[r2SCAN] orthorhombic disilicon dinitride oxide (Si2N2O) in Cmc21, H interstitial defect adjacent to a missing O atom (remark: v_O–H_i(+3) is lower with its parts further apart): binding energy (positive = bound) for v_{O}^2+ + H_{i}^+ → (v_{O}–H_{i})^3+ = -1.79 eV
[HSE06] anatase titanium(IV) oxide in I41/amd, N replacing O adjacent to F replacing O: binding energy (positive = bound) for F_{O}^+ + N_{O}^- → (F_{O}–N_{O})^0 = 0.12 eV